Computed values

crystal  space group  method  volume of the unit cell (hexagonal axes) [Å³]  number of formula units Z
Ni2O3  R-3  DFT-HSE06  270.6  6